DFT results

Ti₂GaC (space group R3m) by hybrid DFT (HSE06) -> unit-cell volume (hexagonal axes) 162.2 Å³, number of formula units Z 3, volume per atom 13.52 Å³